Simulation summary

Im-3m Na(100) on Im-3m K(100); r2SCAN+rVV10; ideal work of separation (W_sep) 0.273 J/m^2; closest atomic contact across the interface 3.63 angstrom; Φ(Na) − Φ(K) 0.471 eV
R32 trinickel diselenide (10-11)/R-3c Zr₃O(0001) interface; r2SCAN+rVV10; ideal work of separation (W_sep) 3.35 J/m^2; closest atomic contact across the interface 2.54 angstrom; Φ(Ni₃Se₂) − Φ(Zr₃O) 0.25 eV
Immm Na₂PtO₂(011)/P-3m1 platinum disulfide (0001) interface; r2SCAN+rVV10; ideal work of separation (W_sep) 0.59 J/m^2; closest atomic contact across the interface 2.82 angstrom; interfacial dipole energy -2.85 eV
iridium(001)/Ti-ended lead titanate (100) interface; r2SCAN+rVV10 (remark: this method failed a lab check: a work of adhesion's change between two substrates); separation work 1.84 J/m^2; adhesion work (no more than twice the surface energy of the metal) 1.84 J/m^2; angle of contact 119 °
P6₃/mmc tantalum disulfide (0001)/Pm-3m scandium fluoride (110) interface; r2SCAN+rVV10 (remark: this method failed a lab check: work of separation); ideal work of separation (W_sep) 0.132 J/m^2
Fm-3m sodium chloride (100)/F-43m indium phosphide (100) interface; r2SCAN+rVV10; ideal work of separation (W_sep) 0.282 J/m^2; closest atomic contact across the interface 2.82 angstrom; interfacial dipole energy -0.504 eV
I4/mmm indium(101)/P-3m1 tin disulfide (0001) interface; r2SCAN+rVV10 (remark: this method failed a lab check: work of separation); ideal work of separation (W_sep) 0.53 J/m^2
Pm-3m HoMg(100)/Fm-3m copper(100) interface; r2SCAN+rVV10; ideal work of separation (W_sep) 2.82 J/m^2; closest atomic contact across the interface 2.59 angstrom; Φ(HoMg) − Φ(Cu) -1.53 eV
I4₁/amd scandium vanadate (110)/Pmn2₁ Cu₃AsS₄(110) interface; r2SCAN+rVV10; ideal work of separation (W_sep) 0.33 J/m^2; closest atomic contact across the interface 2.07 angstrom; interfacial dipole energy 0.22 eV
Pm-3m ruthenium aluminide (110)/Fm-3m tantalum nitride (100) interface; r2SCAN+rVV10; ideal work of separation (W_sep) 3.55 J/m^2; closest atomic contact across the interface 2.15 angstrom; Φ(RuAl) − Φ(TaN) 1.70 eV
Fm-3m titanium nitride (100)/C2/m Ni₃Sn₄(001) interface, coincidence cell 2; r2SCAN+rVV10; ideal work of separation (W_sep) 1.56 J/m^2; closest atomic contact across the interface 1.99 angstrom; Φ(TiN) − Φ(Ni₃Sn₄) -1.69 eV
Fm-3m hafnium oxide (111)/P4₂/mnm magnesium hydride (100) interface; r2SCAN+rVV10; ideal work of separation (W_sep) 1.14 J/m^2; closest atomic contact across the interface 1.94 angstrom; interfacial dipole energy -0.36 eV
Pnma tin monosulfide (100)/I4/mmm Ca₄As₂O(101) interface; r2SCAN+rVV10; ideal work of separation (W_sep) 0.808 J/m^2; closest atomic contact across the interface 2.72 angstrom; interfacial dipole energy 1.26 eV
P6₃/mmc technetium(10-10)/Pca2₁ cobalt sulfarsenide (010) interface; r2SCAN+rVV10 (remark: this method failed a lab check: work of separation); ideal work of separation (W_sep) 2.96 J/m^2
P21/m MoTe2(001) on R-3m LiPb(11-20); r2SCAN+rVV10; ideal work of separation (W_sep) 0.502 J/m^2; closest atomic contact across the interface 2.84 angstrom; Φ(MoTe₂) − Φ(LiPb) 0.881 eV
Fm-3m gold(100)/R-3m strontium cyanamide (01-12) interface, coincidence cell 2; r2SCAN+rVV10 (remark: this method failed a lab check: work of separation); ideal work of separation (W_sep) 0.702 J/m^2
P6₃mc cadmium selenide (10-10)/P-3m1 CaMg₂Bi₂(10-11) interface; r2SCAN+rVV10; ideal work of separation (W_sep) 0.56 J/m^2; closest atomic contact across the interface 2.57 angstrom
Fm-3m gold(111)/P-3m1 platinum diselenide (0001) interface; r2SCAN+rVV10; ideal work of separation (W_sep) 0.816 J/m^2; closest atomic contact across the interface 2.71 angstrom; Φ(Au) − Φ(PtSe₂) 0.426 eV
potassium(110)/lead tungstate (101) interface; r2SCAN+rVV10 (remark: this method failed its lab check); separation work 0.66 J/m^2; adhesion work (no more than twice the surface energy of the metal) 0.26 J/m^2; angle of contact 0 °
P2/c magnesium tungstate (110)/P4₃2₁2 zinc diphosphide (001) interface; r2SCAN+rVV10; ideal work of separation (W_sep) 0.520 J/m^2; closest atomic contact across the interface 1.99 angstrom; interfacial dipole energy 0.0706 eV
P-42₁c tetrapalladium sulfide (100)/P-4m2 InGaP₂(112) [zincblende (110)] interface; r2SCAN+rVV10 (remark: this method failed a lab check: work of separation); ideal work of separation (W_sep) 2.68 J/m^2
Pnma NdBO3(101) on I4/mmm Ba2ZrS4(001); r2SCAN+rVV10; ideal work of separation (W_sep) 1.22 J/m^2; closest atomic contact across the interface 2.68 angstrom; interfacial dipole energy 0.0866 eV
P6₃mc cadmium selenide (11-20)/Pnma strontium hydride (100) interface; r2SCAN+rVV10; ideal work of separation (W_sep) 0.692 J/m^2; closest atomic contact across the interface 1.82 angstrom; interfacial dipole energy 0.635 eV
Pm-3m HfRu(100)/P4/nmm neodymium oxychloride (001) interface; r2SCAN+rVV10 (remark: this method failed a lab check: work of separation); ideal work of separation (W_sep) 0.920 J/m^2